DFT results

At the DFT-LDA level, Ni3Zn (P4/mmm) (remark: another spin order may be lower) shows a magnetic moment of 0.90 μB/formula unit.
According to r2SCAN meta-GGA, CoPtCu12 (R-3) (remark: not the ground state) has a total spin moment per formula unit of 1.89 μB.
At the r2SCAN meta-GGA level, MnZn2SiO5 (P4/nmm) (remark: another spin order may be lower) shows a total magnetic moment per formula unit of 5.00 μB.
At the DFT (PBE) level, Tl2HgO2F4 (Ccce) shows a magnetic moment of 0.00 μB per formula unit.
At the RPBE level, L12 Fe3Pd shows a total spin moment per formula unit of 8.56 μB.
At the r²SCAN+rVV10 level, ZrAsF (P213) shows a net moment per formula unit of 0.00 μB.
At the PBEsol+SOC level, CrMn2Co (P4/mmm) (remark: doubtful) shows a total magnetic moment per formula unit of 4.83 μB.
According to r2SCAN meta-GGA, YMnNi (Imma) has a total spin moment per formula unit of 3.22 μB.